DFT results

Task: estimate the r2SCAN+rVV10 with HSE06 band edges result for arsenic incorporated on the tellurium sublattice (As$_{\mathrm{Te}}$) in Bi$_{3}$SbTe$_{6}$ in R$\bar{3}$m (6c site (0, 0, 0.21)).
Answer: acceptor ionization energy (0/-) 0.00 eV and (0/-) defect level below the bottom of the conduction band 0.71 eV

Task: estimate the HSE06 result for a pair made of an oxygen interstitial and chlorine incorporated on the oxygen sublattice (O$_{\mathrm{i}}$–Cl$_{\mathrm{O}}$) in monoclinic zirconium dioxide in P2$_{1}$/c.
Answer: (+/-) defect level above the top of the valence band 2.12 eV, (+/-) defect level below the bottom of the conduction band 3.09 eV, (-/2-) defect level above the top of the valence band 5.09 eV and (-/2-) defect level below the bottom of the conduction band 0.11 eV

Task: estimate the r2SCAN with HSE06 band edges result for silicon incorporated on the gallium sublattice (Si$_{\mathrm{Ga}}$) in ordered In$_{0.5}$Ga$_{1.5}$O$_{3}$ in P$\bar{1}$ (Wyck. 2i, x/a = 0.11, y/b = 0.17, z/c = 0.71) (remark: further charges may be stable).
Answer: (+/0) defect level above the top of the valence band 3.73 eV and donor ionization energy (+/0) 0.03 eV

Task: estimate the r2SCAN with HSE06 band edges result for an arsenic antisite on the gallium site (As$_{\mathrm{Ga}}$) in GaAl$_{2}$As$_{3}$ in Cc.
Answer: (2+/+) defect level above the top of the valence band 0.54 eV, (2+/+) defect level below the bottom of the conduction band 1.54 eV, (+/0) defect level above the top of the valence band 0.99 eV, donor ionization energy (+/0) 1.09 eV, acceptor ionization energy (0/-) 2.00 eV and (0/-) defect level below the bottom of the conduction band 0.08 eV

Q: What does DD-RSH-CAM give for S vacancy in Cu2MoS4 in P-42m?
A: The (+/0) defect level above the top of the valence band is 0.54 eV and the donor ionization energy (+/0) is 1.72 eV.

Q: What does r2SCAN with HSE06 band edges give for sulfur incorporated on the oxygen sublattice (S$_{\mathrm{O}}$) in Cd$_{2}$P$_{6}$O$_{17}$ in P2$_{1}$/c (4e Wyckoff site, (x, y, z) = (0.45, 0.64, 0.58)) (remark: By its imaginary polar vibration the perfect crystal would distort at 0 K, and these numbers are for the undistorted form)?
A: The (2+/+) defect level above the top of the valence band is 1.23 eV, the (2+/+) defect level below the bottom of the conduction band is 5.22 eV, the (+/0) defect level above the top of the valence band is 1.31 eV and the donor ionization energy (+/0) is 5.14 eV.

Q: What does HSE06 give for chlorine incorporated on the oxygen sublattice (Cl$_{\mathrm{O}}$) in In$_{6}$WO$_{12}$ in R$\bar{3}$ (Wyck. 18f, x/a = 0.02, y/b = 0.18, z/c = 0.88) (remark: further charges may be stable)?
A: The (+/0) defect level above the top of the valence band is 3.69 eV and the donor ionization energy (+/0) is 0.07 eV.

Task: estimate the HSE06 result for interstitial Ti in amorphous Si3N4 (mean over sites) (remark: this method failed its lab check in oxides; a learned potential made the glass).
Answer: (3+/2+) defect level above the top of the valence band 1.00 eV, (3+/2+) defect level below the bottom of the conduction band 3.21 eV, (2+/+) defect level above the top of the valence band 2.18 eV, (2+/+) defect level below the bottom of the conduction band 2.03 eV, (+/0) defect level above the top of the valence band 2.32 eV and donor ionization energy (+/0) 1.89 eV